Calculated properties

Hf₃SSe₅ in P3m1, #156, at 4 GPa by PBE0 (remark: doubtful: the step to a band edge, which was taken from another method's bands, may not hold here) → calculated band gap 1.12 eV
Sr₂P₂Se₆ in P2₁/c, #14 by hybrid DFT (HSE06) → calculated band gap 3.18 eV
CsSmO2 in P63/mmc by hybrid DFT (HSE06) (remark: 4f levels left out) → calculated band gap 4.21 eV
ordered Mg₀.₅Cd₀.₅Se in R3̄m, #166 by PBE0@PBE → calculated band gap 2.09 eV
BeNaP in Pnma, #62 by hybrid DFT (HSE06) → calculated band gap 2.22 eV
Sn4Se3S5, sheet by PBE0@PBE → calculated band gap 2.40 eV
KSbCl2F2 in C2/c by hybrid DFT (HSE06) → calculated band gap 4.70 eV
Cu₃Na₂KP₂ in R3̄m, #166 by hybrid DFT (HSE06) → calculated band gap 1.28 eV
In2GaN3 in P-3m1 by DFT (PBEsol) → calculated band gap 0.43 eV
Li2CdSnS4 in Pmn21 by HSE06@PBE → calculated band gap 3.00 eV; vs lab value: optical gap = 3.26 eV (diffuse-reflectance spectroscopy)
ordered Hg₀.₇₅Zn₀.₂₅Cl in P1̄, #2 by hybrid DFT (HSE06) → calculated band gap 2.53 eV
zinc metagermanate (ZnGeO₃) in C2/m, #12 by hybrid DFT (HSE06) → calculated band gap 4.51 eV
BaPbSn2O6 in P4/mmm, +1% uniaxial strain along [100], other dimensions held by DFT (PBEsol) → calculated band gap 0.94 eV
KLiPtTe2 in P21/m by hybrid DFT (HSE06) → calculated band gap 1.30 eV
Pb2CdO2I2 in C2/m by DD-r2SCANH with spin-orbit coupling → calculated band gap 3.26 eV
Ta₃KN₅ in Cmcm, #63 by DFT (PBE) → calculated band gap 0.00 eV
BaThP2 in R-3m by hybrid DFT (HSE06) → calculated band gap 0.78 eV
Cs2TeI6 in Fm-3m by HSEsol → calculated band gap 1.96 eV; vs lab value: band gap = 1.5 eV (indirect)
AlIr₂W in P4/mmm, #123 by DFT (PBEsol) → calculated band gap 0.00 eV
ordered In₀.₄Ga₀.₆P₀.₄As₀.₆ in Cm, #8, +1% biaxial strain in the (010) plane by HSE06@PBE → calculated band gap 1.03 eV
GeBiSb₃Te₇ in P3m1, #156 by HSE06@PBE (remark: doubtful: the step to a band edge, which was taken from another method's bands, may not hold here) → calculated band gap 0.33 eV
ZnGeN2 in R-3m by PBE0@PBE → calculated band gap 2.62 eV; vs lab value: ZnGeN2 (Pna21): band gap = 3.2 eV
AlWO4 in C2/m, start: r²SCAN by GW (G0W0@r2SCAN) → calculated band gap 2.71 eV
ordered Al₀.₇₅In₀.₂₅ in I4/mmm, #139 by DFT (PBEsol) → calculated band gap 0.00 eV